Simulation summary

r²SCAN gives tetragonal Zr$_5$RuSb$_2$ (I4/mcm) a volume of the unit cell (32 atoms) of 694.7 Å³. PET-MAD-S 1.6 (machine-learned potential) gives gamma-Ti3O5 (C2/c) a volume of the unit cell (Z = 4) of 338.4 Å³ and a volume per atom of 10.57 Å³. MS0 gives hexagonal BaZnOS (P6$_3$mc) a volume of the unit cell (Z = 2) of 172.4 Å³. r²SCAN predicts that Zr2SiO6 (P2/c) has a volume of the unit cell (Z = 8) of 864.0 Å³ and a volume per atom of 12.00 Å³. PBEsol predicts that rhombohedral LaPdCuZn (R3m) has a volume of the unit cell (hexagonal axes) of 232.7 Å³ and a number of atoms in the cell of 12. r²SCAN gives monoclinic Tl$_3$Np$_2$TiS$_6$ (C2/m) a volume of the unit cell (24 atoms) of 615.1 Å³. PBE predicts that tetragonal La$_3$Cu$_2$AuBi$_4$ (I$\bar{4}$2d) has a volume of the unit cell (Z = 4) of 1074 Å³. r2SCAN+SOC predicts that In2GaAlSb4 (I-4) has a volume of the unit cell of 511.8 Å³ and a number of formula units Z of 2. PBEsol gives rhombohedral NiAl (R$\bar{3}$m) a volume of the unit cell (hexagonal axes, Z = 3) of 73.19 Å³. r2SCAN+D3(BJ) gives orthorhombic NbVAu$_8$ (Cmmm) a volume of the unit cell (Z = 2) of 338.6 Å³. r²SCAN gives monoclinic Y$_{13}$Mg$_2$ (C2/m) a volume of the unit cell of 964.2 Å³ and a number of atoms in the cell of 30. PBEsol gives bcc Ga (Im$\bar{3}$m) a volume of the unit cell (2 atoms) of 36.04 Å³ and a volume per atom of 18.02 Å³. PBEsol gives monoclinic In$_3$V$_3$As$_8$ (Pm) a volume of the unit cell (Z = 1) of 334.4 Å³. r2SCAN+SOC predicts that rhombohedral SrLaBiS (R3m) has a volume of the unit cell (hexagonal axes) of 389.8 Å³, a number of formula units Z of 3 and a volume per atom of 32.49 Å³. r2SCAN+rVV10 gives trigonal RbTlMgBr$_6$ (P312) a volume of the unit cell of 316.0 Å³ and a number of atoms in the cell of 9. r²SCAN gives orthorhombic SrLaLiSTe$_2$ (Cmcm) a volume of the unit cell of 711.1 Å³, a number of formula units Z of 4 and a volume per atom of 29.63 Å³. PET-OMat-S (machine-learned potential) predicts that monoclinic Au$_2$CuSn$_4$ (C2/m) has a volume of the unit cell (Z = 2) of 330.1 Å³ and a volume per atom of 23.58 Å³. MACE-MPA-0 (machine-learned potential) predicts that monoclinic LaLuSi$_2$O$_7$ (C2) has a volume of the unit cell of 300.1 Å³, a number of formula units Z of 2 and a volume per atom of 13.64 Å³. PET-OMat-S (machine-learned potential) gives TeO3 (R-3c) a volume of the unit cell (hexagonal axes) of 291.7 Å³ and a number of atoms in the cell of 24. r²SCAN predicts that HfCoPtZn (F-43m) has a volume of the unit cell (Z = 4) of 241.8 Å³. HSE12 gives orthorhombic Pt$_2$Pd$_2$In (Immm) a volume of the unit cell (10 atoms) of 158.4 Å³. PBEsol gives trigonal ZrSi$_4$C$_3$Ge$_2$ (P3m1) a volume of the unit cell of 137.9 Å³, a number of atoms in the cell of 10 and a volume per atom of 13.79 Å³. PBEsol predicts that hexagonal Cu$_3$Sn (P6$_3$/mmc) has a volume of the unit cell (8 atoms) of 110.8 Å³.